{"formula": "BaSc₂HfO₆", "sg": "P4/mmm, no. 123", "xc": "DFT (PBEsol)", "unit-cell volume (Z = 1) [Å³]": 126.6}
{"formula": "LuIn₃O₄F₄", "sg": "P1, no. 1", "xc": "r2SCAN meta-GGA", "unit-cell volume (Z = 1) [Å³]": 153.8}
{"formula": "osbornite (titanium nitride)", "xc": "DFT (PBEsol)", "unit-cell volume (Z = 4) [Å³]": 74.33, "volume per atom [Å³]": 9.292}
{"formula": "RbCa2TaO5", "sg": "Immm", "xc": "DFT-LDA", "unit-cell volume (Z = 2) [Å³]": 252.0}
{"formula": "1T-platinum diselenide", "xc": "DFT-LDA", "unit-cell volume [Å³]": 57.63, "number of atoms in the cell": 3, "volume per atom [Å³]": 19.21}
{"formula": "CaPt₂AlSn", "sg": "P4/nmm, no. 129", "xc": "MS-B86bl", "unit-cell volume (10 atoms) [Å³]": 204.5}
{"formula": "Hf₂CoRhAs₂", "sg": "Pm, no. 6", "xc": "r2SCAN meta-GGA", "unit-cell volume (24 atoms) [Å³]": 413.5}
{"formula": "ordered CdNSe₀.₅S₂.₅", "sg": "P1, no. 1", "xc": "HSE06+D3(BJ)", "unit-cell volume (10 atoms) [Å³]": 179.2}
{"formula": "HfTa₃Nb₂C₆", "sg": "P3m1, no. 156", "xc": "AM05", "unit-cell volume (Z = 1) [Å³]": 133.2}
{"formula": "SrCaNi", "sg": "P21/m", "xc": "r2SCAN+rVV10", "unit-cell volume [Å³]": 191.9, "number of atoms in the cell": 6}
{"formula": "CeCoIrB₂C", "sg": "F222, no. 22", "xc": "r2SCAN meta-GGA", "unit-cell volume [Å³]": 283.5, "number of atoms in the cell": 24}
{"formula": "ZrScPd4Zn6", "sg": "I4mm", "xc": "HSE03", "unit-cell volume (24 atoms) [Å³]": 380.7}